In2PaTaO8 in Cmmm by hybrid DFT (HSE06) -> calculated band gap 4.58 eV
Cu2HgIn2S5 in Cm by HSE06+D3 -> calculated band gap 0.89 eV